First-principles data

| Compound | Symmetry | Method | Remark | Result |
|---|---|---|---|---|
| SrCd2As2 | P-3m1, no. 164 | r2SCAN with spin–orbit coupling | The undoped crystal's own electrons and holes change the coefficient by 10 μV/K or more up to 10¹⁸ per cm³ at 900 K, and the second set's often at heavier doping and lower temperature too. Those values hang on the gap, and on giving electrons and holes the same relaxation time. r2SCAN usually makes a gap too narrow. HSE06 gives these bands a gap of 0.84 eV | undoped carriers of each sign (600 K) 1.8e+16 per cm³; undoped carriers of each sign (900 K) 3.8e+17 per cm³ |
| Ba2Bi2S5 | C2/m, no. 12 | HSE06 with spin–orbit coupling | - | undoped carriers of each sign (600 K) 3.9e+14 per cm³; undoped carriers of each sign (900 K) 5.5e+16 per cm³ |
| TaRhGe | Pnma | r2SCAN with spin–orbit coupling | The undoped crystal's own electrons and holes change the coefficient by 10 μV/K or more up to 10²¹ per cm³ at 300 K, up to 10²¹ at 600 K and up to 10²¹ at 900 K, and the second set's often at heavier doping and lower temperature too. Those values hang on the overlap, and on giving electrons and holes the same relaxation time. HSE06 gives these bands no gap | undoped carriers of each sign (300 K) 3.8e+20 per cm³; undoped carriers of each sign (600 K) 5.3e+20 per cm³; undoped carriers of each sign (900 K) 7.8e+20 per cm³ |
| InSeS | P21/c, no. 14 | r2SCAN with spin–orbit coupling | - | undoped carriers of each sign (900 K) 1.1e+16 per cm³ |
| BiInS | C2/m, no. 12 | r2SCAN with spin–orbit coupling | The undoped crystal's own electrons and holes change the coefficient by 10 μV/K or more up to 10¹⁹ per cm³ at 600 K and up to 10¹⁹ at 900 K, and the second set's often at heavier doping and lower temperature too. Those values hang on the gap, and on giving electrons and holes the same relaxation time. r2SCAN usually makes a gap too narrow. HSE06 gives these bands a gap of 0.41 eV | undoped carriers of each sign (300 K) 1.8e+16 per cm³; undoped carriers of each sign (600 K) 1.3e+18 per cm³; undoped carriers of each sign (900 K) 7.2e+18 per cm³ |
| CuIn2PSe2 | I-4m2, no. 119 | r2SCAN with spin–orbit coupling | The undoped crystal's own electrons and holes change the coefficient by 10 μV/K or more up to 10¹⁸ per cm³ at 300 K, up to 10¹⁹ at 600 K and up to 10²⁰ at 900 K, and the second set's often at heavier doping and lower temperature too. Those values, of which some even have their sign reversed, hang on the gap, and on giving electrons and holes the same relaxation time. r2SCAN usually makes a gap too narrow | undoped carriers of each sign (300 K) 2.1e+17 per cm³; undoped carriers of each sign (600 K) 2.4e+18 per cm³; undoped carriers of each sign (900 K) 8.2e+18 per cm³ |
| BaNiO2 | Cmcm, no. 63 | r2SCAN+U with spin–orbit coupling | - | undoped carriers of each sign (900 K) 1.5e+16 per cm³ |
| Bi2Cu2O2TeS | P4mm, no. 99 | HSE06 with spin–orbit coupling | - | undoped carriers of each sign (300 K) 1.2e+17 per cm³; undoped carriers of each sign (600 K) 5e+18 per cm³; undoped carriers of each sign (900 K) 2.3e+19 per cm³ |